formula	symmetry	method	result
rock salt ScS	-	DFT-PBEsol	conventional cell volume 136.3 Å³; number of formula units Z 4
NiAu2AgIn	P3m1	r2SCAN+rVV10	cell volume V (Z = 1) 90.02 Å³; volume per atom 18.00 Å³